First-principles data

According to r2SCAN+rVV10, Nb2WSe2S4 [Cm] has an energy above hull (E_hull) of 37 meV per atom, an energy of cohesion of 5.43 eV atom⁻¹, an electronic density of states at the Fermi level N(EF) of 0.60 per eV per atom, a Sommerfeld parameter γ from the bare DOS at EF of 12.69 mJ/(mol K²), a mass per unit volume of 6.07 g/cm³ and a formation energy per atom including spin-orbit coupling of -1.014 eV atom⁻¹.
According to r2SCAN, Ag2IrBa4 [C2/m, no. 12] has an energy above hull (E_hull) of 43 meV per atom, an energy of cohesion of 3.22 eV atom⁻¹, an electronic density of states at the Fermi level N(EF) of 0.49 per eV per atom, a Sommerfeld parameter γ from the bare DOS at EF of 8.19 mJ/(mol K²), a mass per unit volume of 5.84 g/cm³ and a formation energy per atom including spin-orbit coupling of -0.201 eV atom⁻¹.
According to r2SCAN, CeNi5Si2 [Immm] has an energy above hull (E_hull) of 59 meV per atom, an energy of cohesion of 5.12 eV atom⁻¹, an electronic density of states at the Fermi level N(EF) of 0.76 per eV per atom, a Sommerfeld parameter γ from the bare DOS at EF of 14.32 mJ/(mol K²) and a mass per unit volume of 7.54 g/cm³.
According to r2SCAN, CaAg5Zn7 [Imm2] has an energy above hull (E_hull) of 87 meV per atom, an energy of cohesion of 2.13 eV atom⁻¹, an electronic density of states at the Fermi level N(EF) of 0.33 per eV per atom, a Sommerfeld parameter γ from the bare DOS at EF of 10.3 mJ/(mol K²) and a mass per unit volume of 7.68 g/cm³.
According to r2SCAN, Ba2CaTaO6 [C2/m] has an energy above hull (E_hull) of 81 meV per atom, an energy of cohesion of 6.18 eV atom⁻¹, an electronic density of states at the Fermi level N(EF) of 0.57 per eV per atom, a Sommerfeld parameter γ from the bare DOS at EF of 13.4 mJ/(mol K²), a mass per unit volume of 6.39 g/cm³ and a formation energy per atom including spin-orbit coupling of -3.062 eV atom⁻¹.
At the r2SCAN+rVV10 level, PtCa3Ba [Pmn21, no. 31] shows an energy above hull (E_hull) of 40 meV per atom, an energy of cohesion of 3.45 eV atom⁻¹, an electronic density of states at the Fermi level N(EF) of 0.60 per eV per atom, a Sommerfeld parameter γ from the bare DOS at EF of 7.10 mJ/(mol K²), a mass per unit volume of 3.81 g/cm³ and a formation energy per atom including spin-orbit coupling of -0.426 eV atom⁻¹.
At the r2SCAN level, Zn4Mg4Ba5 [I4/m, no. 87] shows an energy above hull (E_hull) of 30 meV per atom, an energy of cohesion of 1.89 eV atom⁻¹, an electronic density of states at the Fermi level N(EF) of 0.77 per eV per atom, a Sommerfeld parameter γ from the bare DOS at EF of 23.5 mJ/(mol K²) and a mass per unit volume of 4.11 g/cm³.
According to r2SCAN, Ga2PtTi2 [P4/mbm, no. 127] has an energy above hull (E_hull) of 47 meV per atom, an energy of cohesion of 4.85 eV atom⁻¹, an electronic density of states at the Fermi level N(EF) of 0.53 per eV per atom, a Sommerfeld parameter γ from the bare DOS at EF of 6.20 mJ/(mol K²), a mass per unit volume of 9.07 g/cm³ and a formation energy per atom including spin-orbit coupling of -0.706 eV atom⁻¹.
At the r2SCAN level, Sc2NbMn5B2 [P4/mbm] shows an energy above hull (E_hull) of 140 meV per atom, an energy of cohesion of 4.54 eV atom⁻¹, an electronic density of states at the Fermi level N(EF) of 0.52 per eV per atom, a Sommerfeld parameter γ from the bare DOS at EF of 12.3 mJ/(mol K²) and a mass per unit volume of 6.03 g/cm³.
According to r2SCAN, Mg3Bi [P63/mmc] has an energy above hull (E_hull) of 122 meV per atom, an energy of cohesion of 1.93 eV atom⁻¹, an electronic density of states at the Fermi level N(EF) of 0.40 per eV per atom, a Sommerfeld parameter γ from the bare DOS at EF of 3.72 mJ/(mol K²), a mass per unit volume of 4.86 g/cm³ and a formation energy per atom including spin-orbit coupling of -0.056 eV atom⁻¹.
According to r2SCAN+rVV10, YSe2S [Cmcm, no. 63] has an energy above hull (E_hull) of 0.0 meV per atom, an energy of cohesion of 4.69 eV atom⁻¹, an electronic density of states at the Fermi level N(EF) of 0.15 per eV per atom, a Sommerfeld parameter γ from the bare DOS at EF of 1.36 mJ/(mol K²) and a mass per unit volume of 5.29 g/cm³.
According to r2SCAN, Pt4CoFe3 [Pmma, no. 51] has an energy above hull (E_hull) of 23 meV per atom, an energy of cohesion of 5.47 eV atom⁻¹, an electronic density of states at the Fermi level N(EF) of 0.62 per eV per atom, a Sommerfeld parameter γ from the bare DOS at EF of 11.60 mJ/(mol K²), a mass per unit volume of 15.17 g/cm³ and a formation energy per atom including spin-orbit coupling of -0.281 eV atom⁻¹.